{"compound": "BaPbSi2O6", "space_group": "Cmcm", "method": "DFT (r2SCAN)", "lattice vibrational entropy at 50 K [J/(mol K)]": 29, "lattice vibrational entropy at 100 K [J/(mol K)]": 77, "lattice vibrational entropy at 200 K [J/(mol K)]": 158, "lattice vibrational entropy at 298 K [J/(mol K)]": 222, "lattice vibrational entropy at 600 K [J/(mol K)]": 363, "lattice vibrational entropy at 1000 K [J/(mol K)]": 481}
{"compound": "SrRhIrGe2", "space_group": "F222", "method": "PBEsol+DMFT", "Sommerfeld coefficient γ [mJ/(mol K²)]": 3.050}
{"compound": "MnSc2Se4", "space_group": "C2/m", "method": "DFT (r2SCAN)", "lattice vibrational entropy at 50 K [J/(mol K)]": 23.8, "lattice vibrational entropy at 100 K [J/(mol K)]": 82.6, "lattice vibrational entropy at 200 K [J/(mol K)]": 178.5, "lattice vibrational entropy at 298 K [J/(mol K)]": 242.9, "lattice vibrational entropy at 600 K [J/(mol K)]": 361.2, "lattice vibrational entropy at 1000 K [J/(mol K)]": 449.4}
{"compound": "ZrSiO4", "space_group": "I41/amd", "method": "DFT (r2SCAN)", "lattice vibrational entropy at 50 K [J/(mol K)]": 2.4, "lattice vibrational entropy at 100 K [J/(mol K)]": 14.4, "lattice vibrational entropy at 200 K [J/(mol K)]": 50.4, "lattice vibrational entropy at 298 K [J/(mol K)]": 85.2, "lattice vibrational entropy at 600 K [J/(mol K)]": 166.8, "lattice vibrational entropy at 1000 K [J/(mol K)]": 237.0, "experiment": "standard entropy 84 J/(mol K) (zircon, 298 K)"}